First-principles data

| Formula | Space group | Theory | Conventional cell volume [Å³] | Number of atoms in the cell |
|---|---|---|---|---|
| VNiPt | Imm2 | r2SCAN | 76.92 | 6 |